First-principles data

Hf$_x$Y$_{1-x}$IrGe (x = 0.5) in Pnma, #62, random substitutional alloy
functional: r2SCAN
V/N: 18 Å3/atom

Er3SiO4(SeO3)2F in Pnna
functional: r2SCAN shifted to the HSE06 gap
RI (long-wavelength limit): 1.81
high-frequency dielectric constant: 3.28
RI at 589 nm: 1.83
Δn(λ → ∞): 0.080
birefringence at 589 nm: 0.085
constringence: 47